Ti4AuZn5 in C2/m by DFT (r2SCAN) => resistivity times mean free path along worst axis 30.5 ×10⁻¹⁶ Ω m²
MgGa2SiAs4 in I-42m, silicon vacancy, under the most favorable growth conditions for the defect by r²SCAN with HSE06 band edges (remark: further charges may be stable) => formation energy with Fermi level in mid gap 2.42 eV